MnFe2 [Cmcm] / r2SCAN / lattice constant a 2.445 Å / lattice constant b 12.70 Å / lattice constant c 3.870 Å / density 9.205 g/cm³ / mean distance to the nearest neighbour 2.392 Å / shortest distance from Mn to its first shell of neighbours 2.391 Å
Fe3Cu [Cmmm] / r2SCAN + SOC / spin magnetisation 2.01 T
VSe2 [P6_3/mmc], constrained to the VS2 lattice / r2SCAN+D3(BJ) (remark: without LO-TO splitting) / highest zone-center phonon frequency 385 cm-1
Ta2Nb5Pt [I4/mmm] / r2SCAN / states at the Fermi level 0.69 per eV per atom
Sr2PtAuZn12 [I4/mmm] / HSE03 / density of states within about 0.4 eV of the Fermi level 0.405 states/eV per atom
Pb2As2O7 [C2/m] / r2SCAN / theoretical band gap 2.8 eV
CaCl2·2H2O [Pbcn] / r2SCAN+rVV10 / nearest neighbours (O–H) 0.97 Å / nearest neighbours (H–Cl) 2.21 Å / nearest neighbours (Ca–O) 2.30 Å
Nb2FePd9 [P4/mmm] / r2SCAN / nearest neighbours (Nb–Pd) 2.69 Å / nearest neighbours (Pd–Pd) 2.75 Å / nearest neighbours (Fe–Pd) 2.77 Å
Bi3RuO7 [C2221] / r2SCAN / field gradient Vzz (Ru) -1.40 ×10²¹ V/m² / field gradient's asymmetry (Ru) 0.70 / quadrupole coupling size (Ru) 15.5 MHz / highest NQR line (Ru) 4.32 MHz
Y12Fe6In [Im-3] / r2SCAN / plasma frequency 1.65 eV / rms Fermi velocity 1.79 ×10⁵ m/s / resistivity times mean free path 34.0 ×10⁻¹⁶ Ω m² / spin polarisation of current -1 %
C12H12BrPS [P-1] / r2SCAN+rVV10 / formation energy 0.0 eV/atom
AgSO3F [P2_1], F(O), Wyckoff 2a (0.06, 0.27, 0.75), at the chemical potential limit that most favors the defect / r2SCAN with HSE06 band edges / formation energy with Fermi level at valence band top (charge +1) -0.53 eV / formation energy with Fermi level at valence band top (charge 0) 1.07 eV / formation energy with Fermi level at valence band top (charge -1) 2.97 eV